{"formula": "Ti4Zn3SrO12", "sg": "Im-3", "xc": "r²SCAN + SOC", "split-off energy Δso [eV]": 0.015, "VB spin splitting [meV]": 0.00, "valence-band spin-splitting coefficient α [eV Å]": 0.00, "spin-orbit-induced spin splitting in the conduction band [meV]": 0.00, "spin-splitting parameter α of the conduction band [eV Å]": 0.00}
{"formula": "zinc gallium selenide", "sg": "P-42m", "xc": "r²SCAN + SOC", "split-off energy Δso [eV]": 0.37, "VB spin splitting [meV]": 0.00, "valence-band spin-splitting coefficient α [eV Å]": 0.05, "spin-orbit-induced spin splitting in the conduction band [meV]": 0.00, "spin-splitting parameter α of the conduction band [eV Å]": 0.07}